Calculated properties

SG4 gives CaAuAgGe2 [I-4m2, #119] a unit cell volume of 198.4 Å³, a number of formula units Z of 2 and a volume per atom of 19.84 Å³.
WC predicts that Pb2ZrTiO6 [I4mm] has a volume of the conventional unit cell (20 atoms) of 266.2 Å³.
DFT-r2SCAN predicts that MoNi2Ag [P4/mmm, #123] has a conventional cell volume (4 atoms) of 53.49 Å³.
PBEsol+SOC predicts that ordered MoAs0.5Sb0.5 [P-6m2, #187] has a volume of the conventional unit cell (4 atoms) of 69.76 Å³.
DFT-r2SCAN predicts that Ag2CoF6 [P4_2/mnm, #136] has a conventional cell volume of 249.3 Å³ and a number of formula units Z of 2.
HSEsol predicts that Ba2PbSiSe6 [C2, #5] has a unit-cell volume (Z = 2) of 604.7 Å³.
DFT-PBEsol predicts that In2B3N5 [I-4m2, #119] has a cell volume V (20 atoms) of 179.4 Å³.
DFT-r2SCAN gives YbSeO4 [Cmcm] a cell volume V (24 atoms) of 333.4 Å³.
r²SCAN+rVV10 predicts that Si3O5S [C2/m, #12] has a unit-cell volume of 1402 Å³ and a number of formula units Z of 8.
HSE06+D3 gives SiAsH [P3m1, #156] a cell volume of 54.24 Å³ and a number of formula units Z of 1.
DFT-r2SCAN gives Pb2CdSnSe4 [R3m] a unit cell volume (hexagonal axes) of 653.6 Å³ and a number of formula units Z of 3.
DFT-PBEsol gives La2Cu5PdAl [Cm, #8] a volume of the unit cell of 307.5 Å³ and a number of atoms in the cell of 18.